crystal	space group	theory	result
NbPtGa	#194	r2SCAN	nearest neighbours (Pt–Ga) 2.56 Å; nearest neighbours (Nb–Nb) 2.78 Å
In2Sn	#166	r2SCAN	nearest neighbours (In–Sn) 3.00 Å
NiRh5Ir6	#71	r2SCAN	nearest neighbours (Ni–Ir) 2.67 Å; nearest neighbours (Rh–Ir) 2.67 Å; nearest neighbours (Rh–Rh) 2.68 Å
TiPtZn	Cmcm	r2SCAN	nearest neighbours (Zn–Zn) 2.57 Å; nearest neighbours (Ti–Pt) 2.62 Å
Na2PdPtIn4	#38	r2SCAN	nearest neighbours (Pd–In) 2.77 Å; nearest neighbours (Pt–In) 2.77 Å; nearest neighbours (Na–Pd) 2.93 Å; nearest neighbours (Na–Pt) 2.94 Å
C16H24CoN6O12	P-1	r2SCAN+rVV10	nearest neighbours (H–O) 0.98 Å; nearest neighbours (N–H) 1.03 Å; nearest neighbours (H–C) 1.08 Å; nearest neighbours (C–O) 1.24 Å; nearest neighbours (N–C) 1.32 Å; nearest neighbours (Co–O) 2.06 Å
NaGa4I5	#87	r2SCAN+rVV10	nearest neighbours (Na–I) 3.19 Å; nearest neighbours (Ga–I) 3.20 Å
Zr2Co3Pt	R-3m	r2SCAN	nearest neighbours (Co–Co) 2.43 Å; nearest neighbours (Co–Pt) 2.62 Å; nearest neighbours (Zr–Co) 2.85 Å
SrRh6SiSb3	#187	r2SCAN	nearest neighbours (Rh–Si) 2.48 Å; nearest neighbours (Rh–Sb) 2.62 Å; nearest neighbours (Sr–Sb) 3.17 Å
EuO2	#12	r2SCAN	nearest neighbours (O–O) 1.47 Å; nearest neighbours (Eu–O) 2.30 Å
K2MnI4	#11	r2SCAN+U+rVV10	nearest neighbours (Mn–I) 2.70 Å; nearest neighbours (K–I) 3.50 Å
Ca4RhO6	#167	r2SCAN	nearest neighbours (Rh–O) 2.01 Å; nearest neighbours (Ca–O) 2.32 Å